Task: estimate the r²SCAN result for LaCeNiSe$_{4}$ (P2$_{1}$/m).
Answer: cell volume V (Z = 2) 339.4 Å³

Task: estimate the PBEsol result for magnesium niobate (P4$_{2}$/mnm).
Answer: cell volume V (18 atoms) 204.1 Å³

Q: What does r²SCAN give for Ti$_{6}$Ga$_{2}$BC (Fm$\bar{3}$m)?
A: The cell volume V (40 atoms) is 587.9 Å³.

Task: estimate the PBE result for HfFe6Ge6 (P6/mmm).
Answer: cell volume V (Z = 1) 178.9 Å³ and volume per atom 13.76 Å³

Q: What does r²SCAN give for MgAl(HPO$_{4}$)(PO$_{4}$)·2H$_{2}$O (P2$_{1}$)?
A: The cell volume V (Z = 2) is 375.1 Å³.

Task: estimate the PBEsol result for germanium-IV.
Answer: cell volume V 335.4 Å³ and number of atoms in the cell 16

Task: estimate the r²SCAN result for Sn$_{2}$OFBr (Cmme).
Answer: cell volume V (20 atoms) 409.7 Å³ and volume per atom 20.48 Å³

Q: What does r²SCAN give for Hf$_{6}$RuSb$_{2}$ (P$\bar{6}$2m)?
A: The cell volume V (9 atoms) is 188.8 Å³.

Q: What does PBEsol give for ZrTa$_{2}$SiC$_{4}$ (R3m)?
A: The cell volume V (hexagonal axes, Z = 3) is 259.1 Å³.

Q: What does HSE06 give for CuZn$_{2}$GaTe$_{4}$ (P$\bar{4}$2m)?
A: The cell volume V is 226.5 Å³ and the number of formula units Z is 1.

Task: estimate the r²SCAN result for Na$_{3}$Sr$_{3}$GaAs$_{4}$ (P6$_{3}$mc).
Answer: cell volume V (Z = 2) 603.7 Å³

Q: What does r²SCAN give for W4MoN5 (P-6m2)?
A: The cell volume V is 101.8 Å³, the number of formula units Z is 1 and the volume per atom is 10.18 Å³.

Q: What does MACE-MPA-0+D3(BJ) (machine-learned potential) give for CdGePSb (C2)?
A: The cell volume V (16 atoms) is 420.6 Å³.

Task: estimate the vdW-DF-cx result for Ba$_{2}$GdInTe$_{5}$ (Cmc2$_{1}$).
Answer: cell volume V (Z = 4) 1270 Å³

Q: What does r²SCAN give for Sr$_{4}$O$_{3}$ (P$\bar{4}$3m)?
A: The cell volume V (7 atoms) is 184.7 Å³.

Q: What does MACE-MPA-0 (machine-learned potential) give for yttrium oxytelluride (I4/mmm)?
A: The cell volume V (Z = 2) is 192.7 Å³.

Q: What does PBEsol give for Li$_{2}$PbTiSe$_{4}$ (Pmm2)?
A: The cell volume V is 174.7 Å³, the number of atoms in the cell is 8 and the volume per atom is 21.83 Å³.

Q: What does r²SCAN give for CdAl$_{4}$Sb$_{4}$O (R3m)?
A: The cell volume V (hexagonal axes) is 807.5 Å³ and the number of atoms in the cell is 30.

Q: What does r²SCAN+D4 give for Li4BiCuS4 (P-3m1)?
A: The cell volume V (20 atoms) is 350.2 Å³ and the volume per atom is 17.51 Å³.

Q: What does LDA give for Sn$_{2}$Te$_{3}$S (R$\bar{3}$m)?
A: The cell volume V (hexagonal axes, 36 atoms) is 1037 Å³.

Q: What does PET-OMAD-S (machine-learned potential) give for NbWC (P3m1)?
A: The cell volume V (Z = 1) is 39.01 Å³.

Q: What does r²SCAN give for HfAu$_{4}$ (I4/m)?
A: The cell volume V (10 atoms) is 178.2 Å³.

Q: What does r²SCAN give for WSeO$_{6}$ (P4mm)?
A: The cell volume V (8 atoms) is 105.4 Å³ and the volume per atom is 13.17 Å³.

Q: What does r²SCAN+U give for VO2 (C2/m)?
A: The cell volume V is 577.9 Å³ and the number of formula units Z is 16.